First-principles data

r2SCAN+U gives CaVF5 (#15) a ΔHf of -3.65 eV atom⁻¹.